First-principles data

Crystal & Space group & Functional & Result \\
\hline
Co2 Mg1 O3 & P4/mmm & r²SCAN+U & conventional cell volume (24 atoms) 229.2 Å³; volume per atom 9.550 Å³ \\
LaH2Br & R-3m & r²SCAN+rVV10 & conventional cell volume (hexagonal axes, Z = 6) 446.0 Å³; volume per atom 18.58 Å³ \\